{"formula": "smithsonite (zinc carbonate)", "case": "point defect Zn_i, Δμ at the growth limit of lowest defect ΔH_f", "xc": "r2SCAN with HSE06 band edges", "remark": "further charges may be stable", "formation energy with Fermi level at valence band top (charge +2) [eV]": -1.78, "formation energy with Fermi level at valence band top (charge 0) [eV]": 5.20}
{"formula": "Sr4LaFe4CrO15", "sg": "Cm", "xc": "r2SCAN+U", "bulk modulus [GPa]": 155}
{"formula": "Hf2TiNi4As4", "sg": "Pm, #6", "xc": "r2SCAN meta-GGA", "electrons per atom (filled shells, Hf 5d)": 3.2, "band centre from the Fermi level (filled shells, Hf 5d) [eV]": -3.42, "electrons per atom (filled shells, Ti 3d)": 3.0, "band centre from the Fermi level (filled shells, Ti 3d) [eV]": -2.33, "electrons per atom (filled shells, Ni 3d)": 8.9, "band centre from the Fermi level (filled shells, Ni 3d) [eV]": -2.36}
{"formula": "HfS3", "sg": "P21/m", "case": "+1.5% uniaxial strain along [100]", "xc": "rev-vdW-DF2", "hole mass (harmonic mean over directions) [m_e]": 0.647, "energy relative to the unstrained cell [meV/atom]": 1.401, "uniaxial stress, positive in tension [GPa]": 1.565}